Computed values

rhombohedral RuCuAl4 in R-3m, #166 / r²SCAN / c-axis resistivity–mean free path product: 24.16 10⁻¹⁶ Ω m²
orthorhombic NH4Al(CO3)(OH)2 (ammonium aluminium carbonate hydroxide) in Pnma, #62 / r²SCAN+rVV10 and r²SCAN / electron polaron coupling constant α: 2.51 / electron-polaron binding energy E_b: 210 meV / electron polaron mass: 1.0 m₀ / Frohlich coupling strength for holes: 7.21 / average energy of the polar longitudinal-optic modes: 82 meV
monoclinic ThB4O8 in C2/c, #15 / r²SCAN / formation energy relative to the convex hull: 0.0 meV atom⁻¹ / energy of cohesion: 7.06 eV/atom / D_calc: 5.95 g cm⁻³ / formation energy with SOC: -2.952 eV/atom
tetragonal Ti2TaSn in P42/mmc, #131, biaxially strained by +1% in the (001) plane / SevenNet-l3i5 (machine-learned potential) / strain energy per atom: 2.573 meV atom⁻¹ / average in-plane normal stress (+ tensile, − compressive): 2.240 GPa
Zr2AuN in Cmcm / r²SCAN (remark: metallic, and in good metals electrons carry most of the heat) / ratio of bulk modulus to shear modulus: 2.14 / longitudinal acoustic velocity: 5.36 km/s / shear-wave speed c_s: 2.87 km/s / average speed of sound: 3.21 km/s / θ_D: 379 K / minimum lattice thermal conductivity κ_min: 0.97 W/(m·K)
RbNaInF5 in C2/c / r²SCAN / average Rb Bader charge: 0.92 e / average Na Bader charge: 0.91 e / average In Bader charge: 2.20 e / average F Bader charge: -0.80 e
LaCu4P3 in P4/nmm / r²SCAN / electrical resistivity at 300 K: 31 μΩ cm
trigonal Sr3Ca2Mg4 in P-3m1, #164 / r²SCAN / free-carrier plasma frequency: 3.13 eV / square root of the mean-square Fermi velocity: 3.88 ×10⁵ m/s / interconnect figure of merit ρλ: 21.3 ×10⁻¹⁶ Ω m² / lowest plasma frequency ω_p: 3.00 eV / maximum plasma frequency: 3.38 eV / product of bulk resistivity and mean free path (ρ_0λ) along the optimal axis: 19.3 ×10⁻¹⁶ Ω m²